Q: What does r2SCAN meta-GGA give for BaPd6O12 [C2/m]?
A: The total magnetic moment per atom is 0.1 Bohr magnetons per atom.

Q: What does HSE06 hybrid DFT give for AlS [P63/mmc, hexagonal]?
A: The theoretical electronic band gap is 2.1 eV.

Task: estimate the r2SCAN meta-GGA result for KAlH2 [Cmcm].
Answer: rigidity modulus 12.1 GPa, elastic modulus 30.1 GPa, ν 0.25, density ρ 1.46 g cm⁻³, bulk modulus 18.9 GPa and universal anisotropy index (5G_V/GR + KV/KR − 6) 1.7

Q: What does r2SCAN+rVV10 give for C13H12ClN3O3 [Cc, monoclinic]?
A: The splitting of the top two valence bands is 0.00 eV.

Q: What does r2SCAN meta-GGA give for Heusler Pd2MnAl [Fm-3m]?
A: The mean Bader atomic volume of palladium is 19.9 Å³, the mean Bader atomic volume of manganese is 10.8 Å³ and the mean Bader atomic volume of aluminum is 7.5 Å³.

Task: estimate the r2SCAN with spin–orbit coupling result for electrons in CuK2NbSe4 [Fddd, orthorhombic].
Answer: maximum power factor per unit relaxation time (PF/τ) at 300 K 8.5 ×10¹⁰ W/(m K² s), maximum power factor per unit relaxation time (PF/τ) at 600 K 15 ×10¹⁰ W/(m K² s) and maximum power factor per unit relaxation time (PF/τ) at 900 K 18 ×10¹⁰ W/(m K² s)

Task: estimate the r2SCAN meta-GGA result for YMoN3 [Cmcm] (at 600 K).
Answer: phononic part of the thermal conductivity 6.9 W m⁻¹ K⁻¹, lattice thermal conductivity κ_pure of isotopically pure material 6.9 W m⁻¹ K⁻¹, lattice thermal conductivity κL for 100 nm grains 5.1 W m⁻¹ K⁻¹, lattice heat diffusivity 2.5 mm²/s, CV/V 2.79 MJ/(m³ K) and heat-capacity-weighted phonon–phonon linewidth in per cent of frequency 3.1

Q: What does r2SCAN meta-GGA give for Ni3B [Cmcm]?
A: The formation energy is -0.2 eV per atom.
When Ni3B (orthorhombic, Pnma) is measured, the formation enthalpy is -88.9 kJ/mol (298 K).

Q: What does r2SCAN meta-GGA give for Ga4Sn3Sr11 [Fm-3m, cubic]?
A: The distance between nearest gallium atoms is 2.71 Å, the first-neighbor distance r(Sr–Ga) is 3.38 Å, the first-neighbor distance r(Sr–Sn) is 3.51 Å and the distance between nearest strontium atoms is 3.90 Å.

Q: What does HSE06 hybrid DFT give for N incorporated on the O sublattice next to N incorporated on the O sublattice in beta-Ga2O3 [C2/m, monoclinic]?
A: The binding energy of the complex (Fermi level at the host's own trapped hole's level, energy cost of separating the pair) is -1.12 eV, the binding energy of the complex (EF = Ev + Eg/2, energy cost of separating the pair) is 1.93 eV, the binding energy of the complex (n-type limit, EF = Ec, energy cost of separating the pair) is -0.45 eV and the binding energy of the complex (neutral pair from neutral constituents, energy cost of separating the pair) is 1.93 eV.

Task: estimate the r2SCAN meta-GGA result for YCoOs [Imma].
Answer: V/N 17 Å³ per atom

Q: What does r2SCAN meta-GGA give for CaHfPt2 [P4/mmm]?
A: The σ_abs/V for a small spherical nanoparticle in water at λ = 400–700 nm is 29 μm²/μm³ and the σ_abs/V for a small spherical nanoparticle in water at λ = 700–1350 nm is 5.4 μm²/μm³.

Q: What does r2SCAN with spin–orbit coupling give for Sb4TaV4 [I4/m, tetragonal]?
A: The magneto-crystalline anisotropy energy E_MCA is 0.48 meV per magnetic atom.

Task: estimate the r2SCAN meta-GGA result for Al7Ca6Ir5 [P63/mcm, hexagonal].
Answer: σ_abs/V for a small spherical nanoparticle in water at λ = 400–700 nm 17 μm²/μm³ and σ_abs/V for a small spherical nanoparticle in water at λ = 700–1350 nm 7.3 μm²/μm³

Q: What does r2SCAN+U give for Gd5O12V2 [C2, monoclinic]?
A: The second-order elastic constant C44 is 56.8 GPa, the second-order elastic constant C55 is 73.8 GPa, the second-order elastic constant C66 is 68.8 GPa, the second-order elastic constant C15 is 8.2 GPa, the second-order elastic constant C25 is 5.6 GPa and the second-order elastic constant C35 is 4.5 GPa.

Task: estimate the r2SCAN meta-GGA result for Fe3GaPd12 [P4/mmm, tetragonal].
Answer: mean Bader atomic volume of iron 10.8 Å³, mean Bader atomic volume of palladium 15.6 Å³ and mean Bader atomic volume of gallium 12.0 Å³

Q: What does r2SCAN+U give for CuFeHf2O6 [P21/c, monoclinic]?
A: The total magnetic moment per atom is 0.0 Bohr magnetons per atom.

Task: estimate the r2SCAN meta-GGA result for Li2O3Si [Cmc21, orthorhombic] (remark: signs depend on the cell's orientation).
Answer: ionic Pockels coefficient r33 1.75 pm/V, ionic Pockels coefficient r42 -0.43 pm/V, ionic Pockels coefficient r23 -0.15 pm/V, ionic Pockels coefficient r51 -0.27 pm/V and ionic Pockels coefficient r13 -0.08 pm/V

Task: estimate the r2SCAN meta-GGA result for the AlGeNaO4(211) surface [I-4, tetragonal] (remark: may be polar).
Answer: γ_surf 1.4 J m⁻²

Task: estimate the HSE06 hybrid DFT result for CaHgNaSb [F-43m, cubic].
Answer: theoretical electronic band gap 0.7 eV

Task: estimate the r2SCAN meta-GGA result for O6Rb2SrTe2 [R-3m, rhombohedral].
Answer: V/N 21 Å³ per atom

Task: estimate the r2SCAN meta-GGA result for CsO12P3Th2 [C2/c, monoclinic].
Answer: second-order elastic constant C11 176 GPa, second-order elastic constant C12 56.4 GPa, second-order elastic constant C13 54.3 GPa, second-order elastic constant C22 225 GPa, second-order elastic constant C23 66.6 GPa and second-order elastic constant C33 145 GPa

Task: estimate the r2SCAN shifted to the HSE06 gap with spin–orbit coupling result for At2Bi3LiO4 [Amm2, orthorhombic].
Answer: theoretical absorption onset relative to the band gap 0.08 eV, threshold energy for direct absorption of 10 per micrometer 2.15 eV, absorption coefficient at 589 nm from direct transitions 9.5 per μm and theoretical maximum power conversion efficiency of a 0.5 μm thick solar cell from direct absorption 28.2 %

Task: estimate the r2SCAN meta-GGA result for CuHfRuSi2 [I-4m2, tetragonal] (+2.25% biaxial strain in the (001) plane) (remark: without LO-TO splitting).
Answer: top zone-centre optical mode 532 1/cm